## Mo2TiWS8 [Pmm2]
optB88-vdW results
unit cell volume (Z = 1): 221.0 Å³

## PbSiC [Imm2]
r2SCAN+D3(BJ) results
unit cell volume: 226.2 Å³
number of formula units Z: 4
volume per atom: 18.85 Å³

## BaCo2Sn8 [Cccm]
r²SCAN results
volume of the unit cell (88 atoms): 2179 Å³
volume per atom: 24.76 Å³

## HfMgCaGe2 [Cmmm]
GGA-PBE results
unit-cell volume: 420.4 Å³
number of formula units Z: 4
volume per atom: 21.02 Å³

## Sn5GeS2Se2Te2 [Cm]
optB88-vdW results
conventional cell volume: 713.8 Å³
number of atoms in the cell: 24

## YAg4In [Cmmm]
r²SCAN results
volume of the unit cell (Z = 2): 250.7 Å³

## B3GaN4 [P3m1]
SevenNet-0 (machine-learned potential) results
unit cell volume: 57.63 Å³
number of formula units Z: 1
volume per atom: 7.204 Å³

## AlCr2B2 [Cmmm]
SevenNet-l3i5 (machine-learned potential) results
cell volume: 95.02 Å³
number of formula units Z: 2
volume per atom: 9.502 Å³

## V2B [I4/mcm]
r²SCAN results
conventional cell volume (Z = 4): 124.8 Å³

## B2 TlBr
optB86b-vdW results
unit cell volume: 62.11 Å³
number of formula units Z: 1

## Al2MgCa6 [Immm]
r²SCAN results
unit-cell volume: 1220 Å³
number of atoms in the cell: 36

## Ag2CuRh [Cmmm]
PET-OMat-S (machine-learned potential) results
conventional cell volume (Z = 2): 123.0 Å³

## Ba2Ta6O21Se2 [C2/m]
r²SCAN results
unit cell volume (62 atoms): 899.6 Å³

## L12 Au3Ni
r²SCAN results
volume of the conventional unit cell (Z = 1): 63.22 Å³

## Zn2AuAgZr2 [P-6m2]
r²SCAN results
unit cell volume (6 atoms): 106.2 Å³

## Sc5Pt4Zn [P4/mmm]
MACE-MPA-0 (machine-learned potential) results
unit cell volume: 180.0 Å³
number of formula units Z: 1
volume per atom: 18.00 Å³

## Al3BeCo [Cmcm]
r²SCAN results
unit cell volume: 269.4 Å³
number of atoms in the cell: 20

## Al3AgBa [I4mm]
r²SCAN results
unit cell volume: 235.0 Å³
number of atoms in the cell: 10

## CeS [Fm-3m]
PET-OMat (a learned potential that was trained on PBE), at its own relaxed structure and not DFT's results
conventional cell volume (8 atoms): 184.7 Å³

## Mg2CaP2 [P-3m1]
PET-OMAD-S (machine-learned potential) results
cell volume: 105.6 Å³
number of formula units Z: 1
volume per atom: 21.13 Å³

## HfNb2Mo3 [Cmmm]
r²SCAN results
volume of the unit cell: 205.5 Å³
number of formula units Z: 2

## YLa2Ag [P4/mmm]
HSEsol results
unit-cell volume (Z = 1): 120.6 Å³

## Sn4Mn6YGe2 [P6/mmm]
GGA-PBE results
conventional cell volume: 215.8 Å³
number of formula units Z: 1

## AuZn [R-3m]
PET-MAD-S 1.6 (machine-learned potential) results
unit cell volume (hexagonal axes, Z = 3): 96.43 Å³